Task: estimate the PET-OMat-S (machine-learned potential) result for In3GaAsSb3 (space group R3m) (-0.8% biaxial strain in the (10-10) plane).
Answer: strain energy E$_s$ 1.040 meV/atom and mean in-plane normal stress in the tension-positive convention -0.617 GPa

Task: estimate the HSE06+D3(BJ) result for C$_{18}$H$_{14}$N$_2$S$_4$ (space group P2$_1$/c) (-0.5% (100) biaxial strain) (remark: doubtful).
Answer: m$_h$* (harmonic average over directions) 4.225 m₀